Calculated properties

GGA-PBEsol run on CuAlF6 (space group R-3) (remark: doubtful) finished: electron effective mass m* = 4.97 m₀
r2SCAN+U shifted to the HSE06 gap run on AgCo2GaF8 (space group C2/m) finished: refractive index in the long-wavelength limit = 1.55, electronic dielectric constant = 2.40, refractive index at a wavelength of 589 nm = 1.56, birefringence in the long-wavelength limit = 0.024, 589 nm birefringence = 0.025, Abbe value = 52
r2SCAN+rVV10 with HSE06 band edges run on hexagonal WN (0001)/palmierite-type Ba3P2O8 (0001) interface (remark: this method failed a lab check: a barrier's change between two metals on one substrate) finished: barrier height Φ_Bn = 6.15 eV, barrier height Φ_Bp = 0.912 eV
HSE run on BaSb2O6 (space group P-31m), nitrogen dopant on an oxygen site finished: (+/0) CTL above the VBM = 1.40 eV, (+/0) CTL below the CBM = 3.43 eV, (0/-) CTL above the VBM = 3.00 eV, (0/-) CTL below the CBM = 1.83 eV
HSE run on YSF (space group R-3m) finished: calculated minimum direct band gap = 4.16 eV, bandgap calculated with spin–orbit coupling (SOC) = 3.35 eV
r²SCAN run on AgIrF5 (space group C2/c) finished: K_0 = 31 GPa
r²SCAN run on Ga3Cm(BO3)4 (space group R32) finished: conduction-band density-of-states effective mass = 7.1 m₀, CB effective density of states at 300 K = 4.8e+20 cm⁻³, gap to the next-higher conduction band in the same spin channel = 0.01 eV, separation between the spin-up and spin-down conduction band minima = 0.68 eV, hole effective mass = 5.4 m₀, DOS effective mass m*_DOS (holes) = 6.1 m₀
GGA-PBEsol run on polar orthorhombic ZrO2 finished: rigidity modulus = 104 GPa, tensile modulus = 268 GPa [experimental value: ZrO2 (monoclinic, P21/c): shear modulus 97 GPa (polycrystal, extrapolated to zero porosity); ZrO2 (phase not stated): Young's modulus 190 GPa (298 K)]
r²SCAN run on TiNiPtGa (space group I-4m2) finished: per-atom electron population of the occupied Ti(3d) states = 2.9, Ti 3d-band center vs. E_F (occupied states) = -2.56 eV, per-atom electron population of the occupied Ni(3d) states = 8.8, Ni 3d-band center vs. E_F (occupied states) = -2.33 eV, per-atom electron population of the occupied Pt(5d) states = 8.9, Pt 5d-band center vs. E_F (occupied states) = -4.48 eV
HSE run on LiCr5Te8 (space group F-43m) finished: calculated spin-resolved band gap (one channel) = 2.25 eV
r2SCAN+rVV10 with dielectric-dependent hybrid r2SCAN band edges run on tetragonal CuInS2 (103)/tetragonal AgGaS2 (103), fit 2 (remark: not checked against measurements) finished: valence band offset of the film with respect to the substrate = 0.81 eV, conduction band offset of the film with respect to the substrate = -0.69 eV
r²SCAN run on Lu2CuO4 (space group I4/mmm) finished: conduction-band density-of-states effective mass = 2.6 m₀, CB effective density of states at 300 K = 1.1e+20 cm⁻³, gap to the next-higher conduction band in the same spin channel = 4.46 eV, hole effective mass = 0.47 m₀, DOS effective mass m*_DOS (holes) = 2.8 m₀, 300 K effective density of valence-band states N_V = 1.1e+20 cm⁻³
r2SCAN+rVV10 run on In5Br4Cl (space group R-3m) finished: E_form = -0.7 eV atom⁻¹
GGA-PBEsol run on Zr2NbRh2 (space group Immm) finished: volumetric mass density = 8.669 g/cc, mean distance to the closest neighbouring atom = 2.645 Å, a-axis lattice constant = 4.047 Å, length of lattice vector b = 5.537 Å, c-axis lattice parameter = 8.226 Å, avg. NN distance at the Rh site (3 neighbors) = 2.533 Å
r2SCAN+rVV10 run on Ba4GaAs4 (space group P4_2/nmc) finished: elastic constant C11 = 60.0 GPa, elastic constant C12 = 38.8 GPa, elastic constant C13 = 22.9 GPa, elastic constant C33 = 71.4 GPa, elastic constant C44 = 15.3 GPa, elastic constant C66 = 28.2 GPa
r²SCAN run on BaLaCuO2(BO3) (space group P4bm), absolute temperature 300 K finished: median v_g (heat carriers, highest-κ direction) = 2.1 km/s, median lifetime of heat-carrying phonons along the direction of highest thermal conductivity = 3.9 ps
DD-RSH-CAM run on 1T-SnSeS, sulfur vacancy defect (remark: further charges may be stable) finished: (2+/0) CTL above the VBM = 1.10 eV, (2+/0) CTL below the CBM = 0.78 eV
r2SCAN+rVV10 run on monoclinic GeP, absolute temperature 300 K finished: median v_g (heat carriers, highest-κ direction) = 2.2 km/s, median lifetime of heat-carrying phonons along the direction of highest thermal conductivity = 35 ps
r²SCAN run on ordered Mg0.8Zn0.2Se (space group R3m) (remark: signs depend on the cell's orientation) finished: second-order nonlinear coefficient d22 = 6.28 pm/V, second-order nonlinear coefficient d33 = -5.46 pm/V, second-order nonlinear coefficient d31 = 3.42 pm/V
r2SCAN+U run on Eu3Mn2CmO8 (space group Amm2) finished: N_5d(E_F) of Eu in states/(eV·Eu atom) = 0.019, N_4f(E_F) of Eu in states/(eV·Eu atom) = 3.87, N_3d(E_F) of Mn in states/(eV·Mn atom) = 0.097, Cm 6d PDOS at E_F (states/eV/Cm atom) = 0.012, Cm 5f PDOS at E_F (states/eV/Cm atom) = 0.013, N_2p(E_F) of O in states/(eV·O atom) = 0.061
r2SCAN with HSE06 band edges run on burpalite (Na2CaZrSi2O7F2), silicon vacancy defect, Wyckoff position 4e at (0.35, 0.62, 0.83) (remark: further charges may be stable) finished: number of singly occupied orbitals in the +3 charge state = 1, number of singly occupied orbitals in the +2 charge state = 0.00, number of singly occupied orbitals in the +1 charge state = 1, number of singly occupied orbitals in the 0 charge state = 0.00, number of singly occupied orbitals in the -2 charge state = 0.00, number of singly occupied orbitals in the -4 charge state = 0.00
DFT-LDA run on ordered AlAs0.5Sb0.5 (space group P-4m2) (remark: doubtful) finished: mean clamped-ion dielectric constant = 11.08, directionally averaged long-wavelength refractive index = 3.328
GGA-PBEsol run on TiNbMn4 (space group P-3m1) finished: V/N = 12 Å³ per atom
r2SCAN+rVV10 run on Ag2SnTe2Se (space group Cmc2_1) finished: E_form = -0.2 eV atom⁻¹